Calculated properties

tetragonal molybdenum dioxide by DFT (PBEsol) -> magnetic moment 1.95 μB/formula unit